## C4H10BClN2O (space group P-1)
r²SCAN+rVV10 shifted to the HSE06 gap results
refractive index at 589 nm in a direction 22° from the b axis: 1.55
n (λ = 589 nm, E at 22° to c): 1.57
n(589 nm) at 20° from the a axis: 1.71

## tetragonal Br6 Cs2 Cu1 Fe1 (space group I4/mmm)
r²SCAN+U+rVV10 shifted to the HSE06 gap results
refractive index at 589 nm (E ⊥ c): 2.21
n_c(589 nm): 0.95

## monoclinic Cs3 Na1 Np2 S6 (space group C2/m)
r²SCAN+rVV10 shifted to the HSE06 gap results
n(589 nm, E ⊥ ab): 2.17
refractive index n_b at 589 nm: 2.30
index of refraction along a at a wavelength of 589 nm: 2.36

## monoclinic Ag1 Cl4 Na1 (space group P2₁/c)
r²SCAN+rVV10 shifted to the HSE06 gap results
refractive index n_b at 589 nm: 2.81
refractive index n for 589 nm light polarised nearly normal to the b–c plane: 3.04
n (λ = 589 nm, E at 7° to c): 3.34